Q: What does SOGGA give for trigonal Cd$_2$SrF$_6$ [P-31m, No. 162]?
A: The formation energy is -2.67 eV/atom.

Q: What does r²SCAN give for monoclinic V$_2$S$_5$ [C2/c, No. 15]?
A: The lowest Γ-point phonon frequency excluding acoustic modes (imaginary reported as negative) is 107.2 cm^-1.

Task: estimate the r²SCAN result for tetragonal Sn$_2$NiFeNb$_2$ [I-42d, No. 122] (300 K).
Answer: lattice thermal conductivity along the a axis 17 W/(m K), κ$_L$ along b 17 W/(m K) and c-axis lattice thermal conductivity 16 W/(m K)

Task: estimate the LDA result for trigonal Ta$_2$TiSiC$_4$ [P3m1, No. 156].
Answer: density of states within about 0.2 eV of the Fermi energy 0.286 states/eV per atom

Q: What does GGA-PBEsol give for orthorhombic CuLa$_3$ [Pnma, No. 62]?
A: The density of states within about 0.4 eV of the Fermi energy is 1.289 states/eV per atom.

Task: estimate the r²SCAN result for hexagonal In$_2$Mg$_3$Ba [P6$_3$/mmc, No. 194].
Answer: 5p-projected electron count per Ba site in the occupied bands 6.0, centroid of the occupied Ba 5p PDOS (E$_F$ = 0) -13.85 eV, 5s-projected electron count per In site in the occupied bands 1.7, centroid of the occupied In 5s PDOS (E$_F$ = 0) -5.41 eV, 5p-projected electron count per In site in the occupied bands 3.4 and centroid of the occupied In 5p PDOS (E$_F$ = 0) -1.71 eV

Q: What does r2SCAN+rVV10 with HSE06 band edges give for monoclinic YTaO$_4$ (11-1) grown on tetragonal SrS$_2$ (100)?
A: The barrier height for holes going from YTaO$_4$ to SrS$_2$ is -3.53 eV and the barrier height for electrons going from SrS$_2$ to YTaO$_4$ is -0.277 eV.

Task: estimate the mTASK result for tetragonal Ir$_2$FeMo [P4/mmm, No. 123] (-1.2% axial strain in the [001] direction).
Answer: computed band gap E$_g$ 0.00 eV